compound	space group	theory	absorption of a small sphere in water (400 to 700 nm) [μm²/μm³]	absorption of a small sphere in water (700 to 1350 nm) [μm²/μm³]
HfZrMoZn	P4mm, no. 99	r2SCAN	11	6.9
Sc₂FeZn₃	R3̄m, no. 166	r2SCAN	21	6.0